Simulation summary

compound, space group, method, result
HfWN₂O₂, C2/m, PBEsol, unit cell volume (24 atoms) 327.5 Å³; volume per atom 13.65 Å³
Ti₄SnB₄S, P-6m2, r2SCAN, volume of the unit cell (10 atoms) 118.3 Å³
Nb4AlGeC2, P-6m2, r2SCAN, unit-cell volume 115.7 Å³; number of atoms in the cell 8
CuPt-ordered GaAlAs₂, -, HSE06, unit cell volume (hexagonal axes) 275.2 Å³; number of atoms in the cell 12
B2 RhAl, Pm-3m, r2SCAN, unit cell volume (2 atoms) 26.40 Å³
Sc2TaC3, C2/m, r2SCAN, unit cell volume (24 atoms) 288.0 Å³
Mg₂Hg₂STe₃, Cm, PET-OMat-S (machine-learned potential), volume of the unit cell 528.4 Å³; number of formula units Z 2; volume per atom 33.03 Å³
intermetallic HfIrSn, Pnma, PET-OMat-S (machine-learned potential), conventional cell volume (Z = 4) 237.3 Å³; volume per atom 19.77 Å³
manganese gold niobium sulfide MnAuNbS₄, P-3m1, r2SCAN+rVV10, cell volume 260.7 Å³; number of formula units Z 2
BaV₂O₆·H₂O, P2₁2₁2₁, vdW-DF3-opt2, conventional cell volume (48 atoms) 643.7 Å³; volume per atom 13.41 Å³
intermetallic NiPd₂Pt₂, I4/mmm, r2SCAN, volume of the conventional unit cell (Z = 2) 142.9 Å³
intermetallic Hf₇TiTa₄Fe₄, C2/m, MACE-MPA-0 (machine-learned potential), unit cell volume (32 atoms) 560.6 Å³